| crystal | space group | functional | remark | result |
|---|---|---|---|---|
| cubic Tl3TaS4 | #217 | r2SCAN meta-GGA | - | density 6.59 g cm⁻³; energy relative to competing phases -53 meV/atom; cohesion energy 4.07 eV per atom |
| (Ga2O3)0.55(MgO)0.45 glass | - | r2SCAN+rVV10 | a learned potential made the glass | density 4.69 g cm⁻³ |
| Lu2Se | P63/mmc | r2SCAN meta-GGA | - | density 9.28 g cm⁻³; energy relative to competing phases 31 meV/atom; cohesion energy 4.90 eV per atom; N(EF) 0.62 per eV per atom |
| tetragonal MnNi2 | #141 | r2SCAN meta-GGA | - | density 8.30 g cm⁻³; energy relative to competing phases 41 meV/atom; cohesion energy 4.35 eV per atom; N(EF) 0.51 per eV per atom |
| monoclinic Mg3W2O8(O2) | #15 | r2SCAN+U | - | density 5.90 g cm⁻³; energy relative to competing phases 123 meV/atom |
| tetragonal Ru2NiSn | #123 | GGA-PBEsol | - | density 11.15 g cm⁻³; mean nearest-neighbour (NN) spacing 2.639 angstrom; cell parameter a 4.249 angstrom; c-axis length 3.129 angstrom; mean distance d_avg of the 12 nearest atoms from the Ru site 2.761 angstrom |
| Hf0.5Mg0.26Al0.24O0.648N0.648 glass | - | r2SCAN+rVV10 | a learned potential made the glass | density 7.081 g cm⁻³; tensile modulus 157 GPa; average cation coordination 5.08; mean bond length 2.066 angstrom; energy of formation ΔEf -2.40 eV per atom |
| trigonal Rb2PtC2 | #164 | r2SCAN meta-GGA | - | density 4.93 g cm⁻³; energy relative to competing phases -50 meV/atom; cohesion energy 4.64 eV per atom |
| Ga12Te14Se74 glass | - | r2SCAN+rVV10 | a learned potential made the glass | density 4.66 g cm⁻³ |
| Ti4Mn5NiSi2 | Amm2 | r2SCAN meta-GGA | - | density 5.94 g cm⁻³; energy relative to competing phases 5 meV/atom; cohesion energy 4.51 eV per atom; N(EF) 0.38 per eV per atom |
| orthorhombic CaCr2O(PO4)2 | #62 | r2SCAN+U | - | density 3.57 g cm⁻³; energy relative to competing phases -8 meV/atom |
| orthorhombic IrIn2 | #70 | r2SCAN meta-GGA | - | density 11.7 g cm⁻³ |
| monoclinic Pb2MgMn2Se3Br4 | #12 | r2SCAN+U+rVV10 | - | density 5.89 g cm⁻³; energy relative to competing phases 33 meV/atom |
| Ge14Sb11Te75 glass | - | r2SCAN+rVV10 | a learned potential made the glass | density 5.652 g cm⁻³; tensile modulus 21.138 GPa; mean coordination 2.588; mean bond length 2.792 angstrom; energy of formation ΔEf 0.059 eV per atom |
| cubic Sc2Fe3Co | #212 | r2SCAN meta-GGA | - | density 6.05 g cm⁻³; energy relative to competing phases -18 meV/atom; cohesion energy 4.71 eV per atom; N(EF) 0.35 per eV per atom |
| monoclinic Cu2SiTe2Se | #9 | r2SCAN+rVV10 | - | density 5.70 g cm⁻³; energy relative to competing phases 65 meV/atom; cohesion energy 3.61 eV per atom |